We ran r2SCAN+rVV10 with HSE06 band edges on a MgCl$_{2}$/HfSSe van der Waals heterostructure and found that its band offset CBM(top layer) − CBM(bottom layer) is 3.05 eV. We ran HSE06 on Zn replacing In paired with Zr replacing In ($\mathrm{Zn_{In}}$–$\mathrm{Zr_{In}}$) in cubic indium(III) oxide (remark: shallow levels aren't counted) and found that its most positive stable charge state is 2 e and its lowest stable q is 0 e. When CoHfF$_{6}$ (R-3m) is calculated with HSE06, the theoretical bandgap is 5.15 eV. We ran r2SCAN+rVV10 with HSE06 band edges on the BaAl$_{2}$O$_{4}$(0001)/LiTa$_{3}$O$_{8}$(010) heterointerface and found that its band offset VBM(film) − VBM(substrate) is 0.87 eV and its band offset CBM(film) − CBM(substrate) is 1.60 eV.